[r²SCAN with HSE06 band edges] YCoO3 (Pnma), Co on Y's site, in equilibrium with the phases into which the crystal would decompose (remark: further charges may be stable): formation energy at the VBM for charge state +2 = -1.19 eV, formation energy at the VBM for charge state 0 = 1.38 eV, formation energy at the VBM for charge state -1 = 3.49 eV, formation energy at the VBM for charge state -2 = 6.98 eV
[r²SCAN with HSE06 band edges] ZnBeSe2 (I-42d, no. 122), vanadium-on-Zn substitution, optimal growth conditions for forming the defect: formation energy at the VBM for charge state +2 = 0.12 eV, formation energy at the VBM for charge state +1 = -0.20 eV, formation energy at the VBM for charge state 0 = 1.26 eV, formation energy at the VBM for charge state -1 = 4.44 eV, formation energy at the VBM for charge state -2 = 7.99 eV, formation energy at the VBM for charge state -3 = 12.25 eV
[r²SCAN with HSE06 band edges] columbite-type MgV2O6, v_O center, 8d site (0.08, 0.12, 0.6), growth conditions most favorable to the defect (remark: further charges may be stable): formation energy at the VBM for charge state +2 = -3.05 eV, formation energy at the VBM for charge state +1 = -0.48 eV
[r²SCAN with HSE06 band edges] Ge(SeO3)2 (Pa-3, no. 205), As_Ge center, optimal growth conditions for forming the defect: formation energy at the VBM for charge state +1 = -2.52 eV, formation energy at the VBM for charge state 0 = 1.27 eV, formation energy at the VBM for charge state -1 = 4.76 eV
[r²SCAN with HSE06 band edges] Hf3GeO8 (I-42m, no. 121), V_O center, most favourable growth environment for this defect, position 8i, (x, y, z) = (0.21, 0.21, 0.41): formation energy at the VBM for charge state +2 = -4.27 eV, formation energy at the VBM for charge state +1 = -0.95 eV, formation energy at the VBM for charge state 0 = 1.49 eV, formation energy at the VBM for charge state -1 = 7.10 eV
[r²SCAN+rVV10 with HSE06 band edges] Ag3AsSe4 (Pmn21, no. 31), Cr_As center, optimal growth conditions for forming the defect: formation energy at the VBM for charge state +1 = 1.24 eV, formation energy at the VBM for charge state 0 = 1.29 eV, formation energy at the VBM for charge state -1 = 1.81 eV
[r²SCAN+rVV10 with HSE06 band edges] BaAg2GeSe4 (I222, no. 23), Sr_Ag center, optimal growth conditions for forming the defect (remark: further charges may be stable): formation energy at the VBM for charge state +1 = 1.14 eV, formation energy at the VBM for charge state -1 = 2.71 eV
[r²SCAN+rVV10 with HSE06 band edges] Na3SmBr6 (R-3, no. 148), Sm_Na center, growth environment most conducive to this defect, lattice site 6c (0, 0, 0.31): formation energy at the VBM for charge state +2 = -6.76 eV, formation energy at the VBM for charge state +1 = -3.38 eV, formation energy at the VBM for charge state 0 = 1.26 eV, formation energy at the VBM for charge state -1 = 6.67 eV, formation energy at the VBM for charge state -2 = 12.32 eV
[r²SCAN with HSE06 band edges] inverse spinel Zn2SnO4 (Imma, no. 74), V_Zn center, growth environment most conducive to this defect, lattice site 4c (0.25, 0.25, 0.25) (remark: further charges may be stable): formation energy at the VBM for charge state +2 = 4.26 eV, formation energy at the VBM for charge state +1 = 4.75 eV, formation energy at the VBM for charge state 0 = 4.05 eV, formation energy at the VBM for charge state -1 = 4.91 eV, formation energy at the VBM for charge state -2 = 6.12 eV
[r²SCAN+rVV10 with HSE06 band edges] chalcopyrite CuAlTe2, vanadium-on-Cu substitution, optimal growth conditions for forming the defect: formation energy at the VBM for charge state +2 = 0.66 eV, formation energy at the VBM for charge state +1 = 0.76 eV, formation energy at the VBM for charge state 0 = 2.00 eV, formation energy at the VBM for charge state -1 = 3.96 eV, formation energy at the VBM for charge state -3 = 8.14 eV, formation energy at the VBM for charge state -4 = 10.81 eV
[r²SCAN with HSE06 band edges] Ca2TiO4 (Pnma, no. 62), vanadium-on-Ti substitution, optimal growth conditions for forming the defect: formation energy at the VBM for charge state +1 = -3.67 eV, formation energy at the VBM for charge state -1 = 4.91 eV
[r²SCAN with HSE06 band edges] CaTiTeO6 (P312, no. 149), Li_Ca center, optimal growth conditions for forming the defect: formation energy at the VBM for charge state +2 = 1.81 eV, formation energy at the VBM for charge state 0 = 2.80 eV, formation energy at the VBM for charge state -1 = 3.88 eV
[r²SCAN+rVV10 with HSE06 band edges] BaAgSb (P63/mmc, no. 194), H_i center, optimal growth conditions for forming the defect: formation energy at the VBM for charge state +1 = 1.62 eV, formation energy at the VBM for charge state 0 = 0.99 eV, formation energy at the VBM for charge state -1 = 0.99 eV
[r²SCAN with HSE06 band edges] BaSb2O6 (P-31m, no. 162), O_i center, optimal growth conditions for forming the defect: formation energy at the VBM for charge state +4 = 0.06 eV, formation energy at the VBM for charge state +3 = -0.27 eV, formation energy at the VBM for charge state +1 = 0.94 eV, formation energy at the VBM for charge state 0 = 2.63 eV, formation energy at the VBM for charge state -1 = 6.46 eV, formation energy at the VBM for charge state -2 = 9.98 eV
[r²SCAN with HSE06 band edges] BaGeTeO6 (P-6c2, no. 188), Te_i center, optimal growth conditions for forming the defect: formation energy at the VBM for charge state +4 = -4.23 eV, formation energy at the VBM for charge state +3 = -3.29 eV, formation energy at the VBM for charge state +2 = -1.97 eV, formation energy at the VBM for charge state 0 = 4.09 eV
[r²SCAN with HSE06 band edges] RhAs2 (P21/c), N on As's site, site 4e at 0.16 0.13 0.82, in the growth that favours it most: formation energy at the VBM for charge state +2 = 3.67 eV, formation energy at the VBM for charge state 0 = 3.31 eV